Simulation summary

monoclinic Pt2Pd2Rh in C2/m
functional: r2SCAN
shortest Pt–Pt bond length: 2.74 Å
shortest Pd–Pd bond length: 2.75 Å
first-neighbor distance r(Rh–Pt): 2.76 Å

orthorhombic ZnAu2MgSr2 in Ibam
functional: r2SCAN
first-neighbor distance r(Au–Zn): 2.72 Å
first-neighbor distance r(Mg–Au): 2.77 Å
first-neighbor distance r(Sr–Au): 3.23 Å

triclinic PuCuKCl6 in P-1
functional: r2SCAN+U+rVV10
first-neighbor distance r(Cu–Cl): 2.41 Å
first-neighbor distance r(Pu–Cl): 2.62 Å
first-neighbor distance r(K–Cl): 3.07 Å

monoclinic LaSb3S6 in P21/m
functional: r2SCAN+rVV10
first-neighbor distance r(Sb–S): 2.45 Å
first-neighbor distance r(La–S): 2.92 Å

tetragonal Sn4CuNi3La2 in P-4m2
functional: r2SCAN
first-neighbor distance r(Ni–Sn): 2.54 Å
first-neighbor distance r(Cu–Sn): 2.60 Å
first-neighbor distance r(La–Ni): 3.34 Å

tetragonal Y5GeTe4 in I4/m
functional: r2SCAN+rVV10
first-neighbor distance r(Y–Ge): 2.82 Å
first-neighbor distance r(Y–Te): 3.06 Å

tetragonal CrKF3 in I4/mcm
functional: r2SCAN+U
first-neighbor distance r(Cr–F): 1.97 Å
first-neighbor distance r(K–F): 2.94 Å

monoclinic MoO5P in Cc
functional: r2SCAN+U
first-neighbor distance r(P–O): 1.53 Å
first-neighbor distance r(Mo–O): 1.69 Å

Rb2IrN2 in P-3m1
functional: r2SCAN+rVV10
shortest N–N bond length: 1.22 Å
first-neighbor distance r(Ir–N): 1.85 Å
first-neighbor distance r(Rb–N): 3.10 Å

hexagonal Pt6FeV2 in P-62m
functional: r2SCAN
first-neighbor distance r(Fe–Pt): 2.61 Å
first-neighbor distance r(V–Pt): 2.61 Å

cubic PbCsBr3
functional: r2SCAN+rVV10
first-neighbor distance r(Pb–Br): 2.94 Å
first-neighbor distance r(Cs–Br): 4.16 Å

Ca2Ru2Ga3 in C2/m
functional: r2SCAN
first-neighbor distance r(Ru–Ga): 2.47 Å
first-neighbor distance r(Ca–Ru): 2.91 Å

monoclinic SnCr2RbO8 in C2/m
functional: r2SCAN+U
first-neighbor distance r(Cr–O): 1.60 Å
first-neighbor distance r(Sn–O): 2.04 Å
first-neighbor distance r(Rb–O): 2.95 Å

Ba2AcPaAs4 in P2/m
functional: r2SCAN+rVV10
first-neighbor distance r(Pa–As): 2.86 Å
first-neighbor distance r(Ac–As): 3.14 Å
first-neighbor distance r(Ba–As): 3.25 Å

rhombohedral PuEuF6 in R-3m
functional: r2SCAN+U
first-neighbor distance r(Pu–F): 2.24 Å
first-neighbor distance r(Eu–F): 2.31 Å

triclinic HfCaLi2Cl8 in P-1
functional: r2SCAN+rVV10
first-neighbor distance r(Li–Cl): 2.32 Å
first-neighbor distance r(Hf–Cl): 2.42 Å
first-neighbor distance r(Ca–Cl): 2.66 Å

monoclinic MgMn2P2O8 in C2/c
functional: r2SCAN+U
first-neighbor distance r(P–O): 1.52 Å
first-neighbor distance r(Mn–O): 2.02 Å
first-neighbor distance r(Mg–O): 2.08 Å

monoclinic CuLa2S4 in P21/m
functional: r2SCAN
first-neighbor distance r(Cu–S): 2.24 Å
first-neighbor distance r(La–S): 2.86 Å

orthorhombic Fe5GdP3 in Pnma
functional: r2SCAN
first-neighbor distance r(Fe–P): 2.27 Å
first-neighbor distance r(Gd–P): 2.83 Å

cubic TlLu3C in Pm-3m
functional: r2SCAN
first-neighbor distance r(Lu–C): 2.37 Å
first-neighbor distance r(Lu–Tl): 3.36 Å

orthorhombic VBaCsF6 in Imma
functional: r2SCAN+U
first-neighbor distance r(V–F): 1.91 Å
first-neighbor distance r(Ba–F): 2.51 Å
first-neighbor distance r(Cs–F): 2.92 Å

tetragonal Rh5Sc2SiB2 in P4/mbm
functional: r2SCAN
first-neighbor distance r(Rh–B): 2.21 Å
first-neighbor distance r(Rh–Si): 2.56 Å
first-neighbor distance r(Sc–B): 2.59 Å

cubic WSI in F-43m
functional: r2SCAN
first-neighbor distance r(W–S): 2.37 Å
first-neighbor distance r(W–I): 2.96 Å

rhombohedral CuPt8Ca3 in R3m
functional: r2SCAN
shortest Pt–Pt bond length: 2.65 Å
first-neighbor distance r(Pt–Cu): 2.75 Å
first-neighbor distance r(Ca–Pt): 3.02 Å